compound & space group & case & method & HSE06+G0W0 band gap [eV] & G0W0/HSE06 lowest spin-allowed direct bandgap [eV] & exchange splitting of the conduction band minimum from G0W0 on top of HSE06 [eV] & valence band edge spin splitting (HSE06+G0W0) [eV] \\
\hline
rhombohedral FeV(BO$_{3}$)$_{2}$ & R$\bar{3}$, No. 148 & start: HSE06 & G₀W₀@HSE06 & 3.12 & 3.28 & 1.94 & 1.58 \\